DFT results

| Formula | Symmetry | Functional | Result | expt. |
|---|---|---|---|---|
| tetragonal Rh2IrO6 | #136 | DFT (r2SCAN) | formation energy relative to the convex hull 0.0 meV/atom; cohesive energy of the solid 4.87 eV per atom; N(EF) 0.44 per eV per atom; bare electronic specific heat coefficient γ 9.45 mJ/(mol K²); ρ 8.72 g/cm³; E_form (SOC) -0.995 eV per atom | - |
| La3Ga2Ge2 | C2/m | DFT (r2SCAN) | formation energy relative to the convex hull 29 meV/atom; cohesive energy of the solid 4.48 eV per atom; N(EF) 0.53 per eV per atom; bare electronic specific heat coefficient γ 8.82 mJ/(mol K²); ρ 6.41 g/cm³ | - |
| tetragonal HfFeCoB2 | #119 | DFT (r2SCAN) | formation energy relative to the convex hull 177 meV/atom; cohesive energy of the solid 6.18 eV per atom; N(EF) 0.51 per eV per atom; bare electronic specific heat coefficient γ 6.05 mJ/(mol K²); ρ 10.14 g/cm³; E_form (SOC) -0.553 eV per atom | - |
| orthorhombic Sc8IrAl2 | #71 | DFT (r2SCAN) | formation energy relative to the convex hull 54 meV/atom; cohesive energy of the solid 4.64 eV per atom; N(EF) 0.78 per eV per atom; bare electronic specific heat coefficient γ 20.2 mJ/(mol K²); ρ 4.25 g/cm³; E_form (SOC) -0.410 eV per atom | - |
| tetragonal YIn | #123 | DFT (r2SCAN) | formation energy relative to the convex hull 8 meV/atom; cohesive energy of the solid 3.87 eV per atom; N(EF) 0.53 per eV per atom; bare electronic specific heat coefficient γ 2.50 mJ/(mol K²); ρ 6.42 g/cm³ | - |
| rhombohedral Co4As3S5 | #146 | DFT (r2SCAN) | formation energy relative to the convex hull 40 meV/atom; cohesive energy of the solid 3.96 eV per atom; N(EF) 0.28 per eV per atom; bare electronic specific heat coefficient γ 7.9 mJ/(mol K²); ρ 6.03 g/cm³ | - |
| cubic Pt7In | #225 | DFT (r2SCAN) | formation energy relative to the convex hull 1 meV/atom; cohesive energy of the solid 5.49 eV per atom; N(EF) 1.21 per eV per atom; bare electronic specific heat coefficient γ 22.72 mJ/(mol K²); ρ 19.55 g/cm³; E_form (SOC) -0.200 eV per atom | - |
| monoclinic Ca3Ag2Zn4 | #12 | DFT (r2SCAN) | formation energy relative to the convex hull 29 meV/atom; cohesive energy of the solid 2.26 eV per atom; N(EF) 0.57 per eV per atom; bare electronic specific heat coefficient γ 12.06 mJ/(mol K²); ρ 4.96 g/cm³ | - |
| monoclinic PdAuSe4 | #10 | DFT (r2SCAN) | formation energy relative to the convex hull 3 meV/atom; cohesive energy of the solid 3.14 eV per atom; N(EF) 0.43 per eV per atom; bare electronic specific heat coefficient γ 6.12 mJ/(mol K²); ρ 7.56 g/cm³; E_form (SOC) -0.206 eV per atom | - |
| monoclinic Ce6S5Cl | #12 | DFT (r2SCAN) | formation energy relative to the convex hull 10 meV/atom; cohesive energy of the solid 5.58 eV per atom; N(EF) 0.89 per eV per atom; bare electronic specific heat coefficient γ 25.1 mJ/(mol K²); ρ 5.88 g/cm³ | - |
| NbPd14Zn | P4/mmm | DFT (r2SCAN) | formation energy relative to the convex hull 33 meV/atom; cohesive energy of the solid 4.31 eV per atom; N(EF) 0.86 per eV per atom; bare electronic specific heat coefficient γ 32.3 mJ/(mol K²); ρ 11.45 g/cm³ | - |
| hexagonal HfZrPd6 | #194 | DFT (r2SCAN) | formation energy relative to the convex hull 0.0 meV/atom; cohesive energy of the solid 5.45 eV per atom; N(EF) 0.17 per eV per atom; bare electronic specific heat coefficient γ 3.28 mJ/(mol K²); ρ 11.87 g/cm³; E_form (SOC) -0.864 eV per atom | - |
| tetragonal LaNiSiH | #129 | DFT (r2SCAN) | formation energy relative to the convex hull 0.0 meV/atom; cohesive energy of the solid 4.67 eV per atom; N(EF) 0.55 per eV per atom; bare electronic specific heat coefficient γ 5.20 mJ/(mol K²); ρ 5.84 g/cm³ | - |
| orthorhombic Zr2CoAs | #38 | DFT (r2SCAN) | formation energy relative to the convex hull 39 meV/atom; cohesive energy of the solid 5.55 eV per atom; N(EF) 0.45 per eV per atom; bare electronic specific heat coefficient γ 4.24 mJ/(mol K²); ρ 7.37 g/cm³ | - |
| NiSnSe | P213 | DFT (r2SCAN) | formation energy relative to the convex hull 14 meV/atom; cohesive energy of the solid 3.83 eV per atom; N(EF) 0.19 per eV per atom; bare electronic specific heat coefficient γ 1.35 mJ/(mol K²); ρ 7.65 g/cm³; E_form (SOC) -0.345 eV per atom | - |
| trigonal BaInGe | #156 | DFT (r2SCAN) | formation energy relative to the convex hull 31 meV/atom; cohesive energy of the solid 3.38 eV per atom; N(EF) 0.41 per eV per atom; bare electronic specific heat coefficient γ 2.91 mJ/(mol K²); ρ 5.66 g/cm³ | - |
| orthorhombic Sc6Fe2In | #71 | DFT (r2SCAN) | formation energy relative to the convex hull 56 meV/atom; cohesive energy of the solid 4.16 eV per atom; N(EF) 0.82 per eV per atom; bare electronic specific heat coefficient γ 17.46 mJ/(mol K²); ρ 4.36 g/cm³ | - |
| rhombohedral Y4ZnInAl2 | #166 | DFT (r2SCAN) | formation energy relative to the convex hull 39 meV/atom; cohesive energy of the solid 3.91 eV per atom; N(EF) 0.40 per eV per atom; bare electronic specific heat coefficient γ 7.52 mJ/(mol K²); ρ 5.09 g/cm³ | - |
| orthorhombic HgSb2 | #63 | r2SCAN+rVV10 | formation energy relative to the convex hull 56 meV/atom; cohesive energy of the solid 2.06 eV per atom; N(EF) 0.36 per eV per atom; bare electronic specific heat coefficient γ 2.55 mJ/(mol K²); ρ 8.61 g/cm³; E_form (SOC) 0.052 eV per atom | - |
| monoclinic Ba2EuPoO6 | #12 | DFT (r2SCAN) | formation energy relative to the convex hull 0.0 meV/atom; cohesive energy of the solid 4.98 eV per atom; N(EF) 0.19 per eV per atom; bare electronic specific heat coefficient γ 4.4 mJ/(mol K²); ρ 7.30 g/cm³; E_form (SOC) -2.363 eV per atom | - |
| FeAuO | Cm | DFT (r2SCAN) | formation energy relative to the convex hull 202 meV/atom; cohesive energy of the solid 4.40 eV per atom; N(EF) 0.50 per eV per atom; bare electronic specific heat coefficient γ 3.54 mJ/(mol K²); ρ 10.54 g/cm³; E_form (SOC) -0.750 eV per atom | - |
| orthorhombic Fe5Rh | #65 | DFT (r2SCAN) | formation energy relative to the convex hull 8 meV/atom; cohesive energy of the solid 4.90 eV per atom; N(EF) 0.48 per eV per atom; bare electronic specific heat coefficient γ 6.78 mJ/(mol K²); ρ 8.59 g/cm³ | - |
| tetragonal Y8SnBi5 | #82 | r2SCAN+rVV10 | formation energy relative to the convex hull 41 meV/atom; cohesive energy of the solid 4.60 eV per atom; N(EF) 0.43 per eV per atom; bare electronic specific heat coefficient γ 14.0 mJ/(mol K²); ρ 7.63 g/cm³; E_form (SOC) -0.935 eV per atom | - |
| trigonal LaScPd2Si2 | #164 | DFT (r2SCAN) | formation energy relative to the convex hull 0.0 meV/atom; cohesive energy of the solid 5.26 eV per atom; N(EF) 0.37 per eV per atom; bare electronic specific heat coefficient γ 5.16 mJ/(mol K²); ρ 6.48 g/cm³ | - |
| tetragonal CoPt | #141 | DFT (r2SCAN) | formation energy relative to the convex hull 43 meV/atom; cohesive energy of the solid 5.30 eV per atom; N(EF) 0.70 per eV per atom; bare electronic specific heat coefficient γ 3.30 mJ/(mol K²); ρ 15.78 g/cm³; E_form (SOC) -0.086 eV per atom | CoPt (P4/mmm): density 15.5 g/cm³, formation enthalpy -26.8 kJ/mol, or -0.139 eV/atom (ordered) |
| Sc5Se2 | C2/c | DFT (r2SCAN) | formation energy relative to the convex hull 78 meV/atom; cohesive energy of the solid 4.57 eV per atom; N(EF) 0.94 per eV per atom; bare electronic specific heat coefficient γ 15.54 mJ/(mol K²); ρ 4.12 g/cm³ | - |
| Pd8PtCu2 | C2/m | DFT (r2SCAN) | formation energy relative to the convex hull 10 meV/atom; cohesive energy of the solid 4.26 eV per atom; N(EF) 1.24 per eV per atom; bare electronic specific heat coefficient γ 32.2 mJ/(mol K²); ρ 12.3 g/cm³; E_form (SOC) -0.051 eV per atom | - |
| La2AsS | P4/mmm | r2SCAN+rVV10 | formation energy relative to the convex hull 4 meV/atom; cohesive energy of the solid 5.82 eV per atom; N(EF) 0.37 per eV per atom; bare electronic specific heat coefficient γ 3.48 mJ/(mol K²); ρ 5.84 g/cm³ | - |
| orthorhombic LiSrSi2 | #62 | DFT (r2SCAN) | formation energy relative to the convex hull 0.0 meV/atom; cohesive energy of the solid 3.65 eV per atom; N(EF) 0.22 per eV per atom; bare electronic specific heat coefficient γ 2.08 mJ/(mol K²); ρ 2.81 g/cm³ | - |
| Ca2Cu15Ga2 | R-3m | DFT (r2SCAN) | formation energy relative to the convex hull 37 meV/atom; cohesive energy of the solid 3.69 eV per atom; N(EF) 0.38 per eV per atom; bare electronic specific heat coefficient γ 16.9 mJ/(mol K²); ρ 7.40 g/cm³ | - |
| Ca3Pd3Ga8 | C2/m | DFT (r2SCAN) | formation energy relative to the convex hull 38 meV/atom; cohesive energy of the solid 3.58 eV per atom; N(EF) 0.29 per eV per atom; bare electronic specific heat coefficient γ 9.7 mJ/(mol K²); ρ 6.42 g/cm³ | - |
| tetragonal Ti2VAl | #123 | DFT (r2SCAN) | formation energy relative to the convex hull 31 meV/atom; cohesive energy of the solid 4.67 eV per atom; N(EF) 0.99 per eV per atom; bare electronic specific heat coefficient γ 9.32 mJ/(mol K²); ρ 4.53 g/cm³ | - |